Computed values

[HSE06] BaCuCmTe3 [Cmcm, orthorhombic]: calculated bandgap energy = 1.1 eV
[HSE06] Ca6SSeTe4 [C2/m, monoclinic], with the lattice vectors of Sr6SeSTe4: calculated bandgap energy = 2.7 eV
[r²SCAN+rVV10] Cr4Sb2P3 [Pmn21]: calculated bandgap energy = 0.0 eV
[r²SCANh] AgBO2 [C2/m]: calculated bandgap energy = 2.9 eV